tetragonal Ni$_{2}$CaSi$_{2}$ (space group I4/mmm) was studied in PBE, where its near-Fermi-level density of states (DOS, window half-width ≈ 0.2 eV) equals 0.600 states/eV per atom.